Simulation summary

Within r2SCAN+rVV10, Tl3Ac3US8 (space group R-3m) is found to have a net magnetic moment of 2.00 μB/formula unit. PbMn15S16 (space group R-3m) was studied in HSE06 hybrid DFT, where its net magnetic moment equals 5.00 μB/formula unit.